Calculated properties

With r2SCAN, we obtain for CrPd₆Bi [No. 123] a net magnetic moment of 0.00 μB per formula unit.

With r2SCAN, we obtain for NaC₆ [No. 166] a magnetic moment of 0.00 μB per formula unit.

Calculations on Fe2Au3Ni3 [Pmmm] with LDA (remark: another spin order may be lower) yield a magnetic moment per formula unit of 7.83 μB.

With PBE, we obtain for NiRhAs [P4/nmm] a magnetic moment of 0.00 μB per formula unit.